Computed values

DFT-r2SCAN gives Na3Ca3GaP4 (P63mc) a hole mass (in the ab plane) of 1.2 m_e and a hole mass (along c) of 0.25 m_e.